Calculated properties

## Rb4La2BiSbF16 in P1
PBEsol, an upper bound results
stabilisation energy of the polar phase relative to the non-polar reference: 3.0 meV/atom
polarization switching barrier: 11.6 meV/atom